InSnF$_3$ (space group P4/nmm, no. 129)
functional: r2SCAN
unit cell volume: 196.3 Å³
number of formula units Z: 2